{"formula": "orthorhombic ErCuP2", "sg": "Pnma", "xc": "r2SCAN", "enthalpy of formation [eV atom⁻¹]": -1.0}
{"formula": "rhombohedral NiCo2Ti3(PO4)6", "sg": "R3", "xc": "r2SCAN+U", "shortest P–O distance [angstrom]": 1.48, "shortest Ti–O distance [angstrom]": 1.86, "shortest Ni–O distance [angstrom]": 1.97, "shortest Co–O distance [angstrom]": 2.11}
{"formula": "orthorhombic Rb2CuBr3Cl", "sg": "Amm2", "xc": "MACE-MPA-0 (machine-learned potential)", "remark": "not the ground state", "softest optical mode frequency at q = 0 (negative if unstable) [cm⁻¹]": 43.52}
{"formula": "tetragonal MgTaNi14", "sg": "P4/mmm", "xc": "r2SCAN", "tantalum 5d density of states at the Fermi energy per eV per tantalum atom": 0.34, "nickel 3d density of states at the Fermi energy per eV per nickel atom": 0.94}